Q: What does r2SCAN give for Mo solute in Ag?
A: The slope of the stacking-fault energy is 0.958 mJ/m² per at.%, the stacking-fault energy of the pure metal is 18.212 mJ/m² and the volume added per dissolved atom is 1.727 Å³.